Formula & Symmetry & System & Method & Remark & Result \\
\hline
PtLa4PSe2 & P2/m & - & r2SCAN+rVV10 & metallic, and in good metals electrons carry most of the heat & bulk-to-shear modulus ratio 2.43; longitudinal wave speed c$_L$ 3.98 km/s; transverse sound velocity 2.05 km/s; average speed of sound 2.29 km/s; Debye temperature (Θ$_D$) 225 K; minimum phonon thermal conductivity 0.49 W/(m·K) \\
BaSiTe3 & P-1 & - & r2SCAN with spin–orbit coupling & The undoped crystal's own electrons and holes change the coefficient by 10 μV/K or more up to 10¹⁸ per cm³ at 900 K, and the second set's often at heavier doping and lower temperature too. Those values hang on the gap, and on giving electrons and holes the same relaxation time. r2SCAN usually makes a gap too narrow. HSE06 gives these bands a gap of 1.43 eV & intrinsic conductivity per unit relaxation time (σ/τ) along the best-conducting principal axis at T = 600 K 0.00038 ×10¹⁸ per Ω m s; intrinsic conductivity per unit relaxation time (σ/τ) along the best-conducting principal axis at T = 900 K 0.023 ×10¹⁸ per Ω m s; σ$_2$/τ (undoped, 600 K) 0.00014 ×10¹⁸ per Ω m s; σ$_2$/τ (undoped, 900 K) 0.0091 ×10¹⁸ per Ω m s; smallest principal value of intrinsic σ/τ at 600 K 7.8e-05 ×10¹⁸ per Ω m s; smallest principal value of intrinsic σ/τ at 900 K 0.0056 ×10¹⁸ per Ω m s \\
FeKSe$_2$ & C2/c & +1.5% biaxial strain parallel to (001), zero out-of-plane strain & DFT (r2SCAN) & - & total magnetic moment per atom 0.0 μB per atom \\
BiGe$_2$Y$_2$ & P4/mbm & - & DFT (r2SCAN) & - & ε$_2$^inter(3 eV) 16; ε$_2$^inter(5 eV) 9.3 \\
BaCaMgIn & F-43m & - & DFT (r2SCAN) & - & average Bader volume of Ba 31.2 Å^3; average Bader volume of Ca 18.3 Å^3; average Bader volume of Mg 36.1 Å^3; average Bader volume of In 52.1 Å^3 \\
Rb$_2$CmCl$_5$ & Pnma & - & r2SCAN+rVV10 & - & Rb 4p electron count per atom (filled states) 6.0; Rb 4p-band center vs. VBM (occupied states) -8.35 eV; Cm 6d orbital occupancy per atom 1.7; Cm 5f orbital occupancy per atom 7.1; ε_5f − E$_{VBM}$ (Cm, occupied states) -1.16 eV; Cl 3p electron count per atom (filled states) 5.5 \\
CGa$_4$O$_4$ & Cmc2$_1$ & - & DFT (r2SCAN) & - & B 118 GPa \\
SrRh6GeSb3 & P-6m2 & - & DFT (r2SCAN) & - & calculated band-gap energy (incl. SOC) 0.00 eV \\
FeCu2Ga4 & I4/mmm & - & SG4 & - & electronic DOS in a window of about ±0.2 eV centered on the Fermi energy 0.462 states/eV per atom \\
La2Pt5B & I4mm & - & DFT (r2SCAN) & - & mean imaginary part of the interband dielectric function from 800 to 2500 nm 28 \\
MnNiO$_6$Ti$_2$ & R3 & evaluated at temperature T = 300 K & r2SCAN+U & - & 50% thermal conductivity accumulation frequency 76 cm^-1; 90% thermal conductivity accumulation frequency 198 cm^-1 \\
Ti2Pt2SnSi & Pm & Si vacancy, site 1a at 0.25 0 0.24 & r2SCAN with HSE06 band edges & further charges may be stable & zero-phonon line (ZPL) for electron capture at q = 0 0.77 eV; reorganization energy for electron capture by the q = 0 defect 0.11 eV; ⟨ħω⟩ (e⁻ capture, initial q = 0) 27 meV; S (Huang–Rhys, lower bound) for e⁻ capture at q = 0 4.0; classical energy barrier to non-radiative electron capture by the defect in charge state 0 1.04 eV; PL band maximum ħω_max for radiative capture of a CBM electron in charge state 0 0.67 eV \\
CoNOPa & P4/mmm & - & DFT (r2SCAN) & - & size of the O NMR quadrupolar coupling C$_Q$ 3.21 MHz; O NQR frequency ν$_{NQR}$ (highest line) 0.962 MHz; principal EFG component V$_{zz}$ at the N site 4.94 ×10²¹ V/m²; quadrupole asymmetry parameter for nitrogen 0.00; size of the N NMR quadrupolar coupling C$_Q$ 2.44 MHz; N NQR frequency ν$_{NQR}$ (highest line) 1.83 MHz \\
Al$_4$Co$_4$TaTi & Cmmm & - & HISS & - & atomic volume 14 Å3/atom \\
Ca$_2$O$_4$Ti & I4/mmm & - & DFT (r2SCAN) & - & atomic volume 12 Å3/atom \\
Ge/ZnS0.4375Te0.5625 on Ge(110) & - & - & HSE06 with spin–orbit coupling & - & valence-band edge of Ge above that of ZnS$_{0.4375}$Te$_{0.5625}$ 0.940 eV; calculated bandgap of Ge 0.716 eV; calculated bandgap of ZnS$_{0.4375}$Te$_{0.5625}$ 2.045 eV \\
lithium magnesium germanate (Li$_2$MgGeO$_4$) & Pmn2$_1$ & - & DFT (r2SCAN) & - & total magnetic moment per atom 0.0 μB per atom \\
ordered Sn$_{0.6}$Ge$_{0.1}$Si$_{0.3}$ & P1 & - & OFR2 & - & electronic DOS in a window of about ±0.4 eV centered on the Fermi energy 0.140 states/eV per atom \\
BaCu$_2$SSe$_3$Sn & P1 & Sn-119 Moessbauer spectrometry & r2SCAN+rVV10 & - & δ$_{IS}$ (Sn, rel. to CaSnO$_3$ or SnO$_2$) 1.70 mm/s; ΔE$_Q$(Sn) -0.28 mm/s; principal EFG component V$_{zz}$ at the Sn site 3.31 ×10²¹ V/m²; quadrupole asymmetry parameter for tin 0.33 \\
As$_4$CdGa$_4$Se & R3m & - & DFT (r2SCAN) & - & maximum Pockels coefficient r$_{max}$ 3.69 pm/V; largest EO figure of merit n³r 134 pm/V; largest n³r divided by the dielectric constant along the field 10.0 pm/V \\
BCaCoN & P4/nmm & - & DFT (r2SCAN) & - & optical absorption per unit volume of a small spherical particle in water between 400 and 700 nm 22 μm²/μm³; optical absorption per unit volume of a small spherical particle in water between 700 and 1350 nm 11 μm²/μm³ \\
Sr2Ca2BiSbO & I4mm & electrons & HSE06 with spin–orbit coupling & - & maximum power factor divided by relaxation time at 900 K with a Seebeck coefficient magnitude of at least 100 μV/K 12 ×10¹⁰ W/(m K² s) \\
Hf3O3N2 & Cm & holes & r2SCAN with spin–orbit coupling & - & 900 K Seebeck coefficient when doped to 1e+18 carriers per cubic centimeter 798 μV/K; 900 K Seebeck coefficient when doped to 1e+19 carriers per cubic centimeter 600 μV/K; 900 K Seebeck coefficient when doped to 1e+20 carriers per cubic centimeter 402 μV/K; 900 K Seebeck coefficient when doped to 1e+21 carriers per cubic centimeter 208 μV/K \\
ordered CsI$_{0.5}$Br$_{3.5}$ & I4/mmm & - & r2SCAN+rVV10 & - & Cs 5p electron count per atom (filled states) 6.0; Cs 5p-band center vs. VBM (occupied states) -7.69 eV; I 5p electron count per atom (filled states) 4.2; Br 4p electron count per atom (filled states) 5.3; Br 4p-band center vs. VBM (occupied states) -1.98 eV \\
AgFSeSr & P4/nmm & mobile electrons & HSE06 with spin–orbit coupling & - & 900 K Seebeck coefficient when doped to 1e+18 carriers per cubic centimeter -486 μV/K; 900 K Seebeck coefficient when doped to 1e+19 carriers per cubic centimeter -291 μV/K; 900 K Seebeck coefficient when doped to 1e+20 carriers per cubic centimeter -121 μV/K \\
AcAs$_2$KLi$_2$ & P$\bar{3}$m1 & - & r2SCAN+rVV10 & - & average K Bader charge 0.73 e; average Li Bader charge 0.86 e; average Ac Bader charge 1.78 e; average As Bader charge -2.11 e \\
ScAl3 & P63/mmc & - & DFT (r2SCAN) & - & λ 0.40; relative contribution of the three lowest phonon branches to λ 34 %; superconducting transition temperature 0.43 K; anisotropic superconducting transition temperature 0.71 K; superconducting transition temperature from the McMillan formula 0.51 K; Allen–Dynes T$_c$ 0.52 K \\
MgSiPAs & I-42d & random alloy & DFT (r2SCAN) & - & heat of mixing 4.2 meV per atom; regular-solution interaction parameter 0.033 eV per shared site; mass per unit volume 2.98 g/cm³; (V − V$_{Vegard}$)/V$_{Vegard}$ -0.1 % \\
PdPrKO3 & C2/m & - & DFT (r2SCAN) & - & rms atomic displacement of potassium per Cartesian direction at 0 K 0.058 angstrom; rms atomic displacement of praseodymium per Cartesian direction at 0 K 0.033 angstrom; rms atomic displacement of palladium per Cartesian direction at 0 K 0.033 angstrom; rms atomic displacement of oxygen per Cartesian direction at 0 K 0.059 angstrom \\
Sr2ZnGa & P4/mmm & - & DFT (r2SCAN) & - & optical absorption per unit volume of a small spherical particle in water between 400 and 700 nm 32 μm²/μm³; optical absorption per unit volume of a small spherical particle in water between 700 and 1350 nm 6.6 μm²/μm³ \\
Cl$_6$Rb$_2$TlV & P2$_1$/m & - & r2SCAN+U+rVV10 & - & total magnetic moment per atom 0.0 μB per atom \\
BaHgKSb & F$\bar{4}$3m & - & DFT-PBEsol & - & direction-averaged hole mass m$_h$ (harmonic mean) 0.395 m₀; shear modulus (VRH average) 16.25 GPa; E$_{Hill}$ 40.39 GPa; second-order elastic constant C$_{11}$ 43.10 GPa; second-order elastic constant C$_{12}$ 17.65 GPa \\